First-principles data

crystal & symmetry & theory & result \\
\hline
CsHgNiF$_6$ (cesium mercury nickel fluoride) & Imma & DFT-r2SCAN & magnetic moment 0.00 μB per formula unit \\
La-In compound La$_2$In & P$\bar{6}$m2 & DFT-r2SCAN & net magnetic moment 0.00 μB per formula unit \\
hexagonal Y$_2$O$_3$ & P$\bar{3}$m1 & DFT-r2SCAN & total magnetic moment per formula unit 0.00 μB \\
UIr$_2$Si$_2$ (uranium iridium silicide) & P4/nmm & DFT-r2SCAN & total magnetic moment 0.00 μB/formula unit \\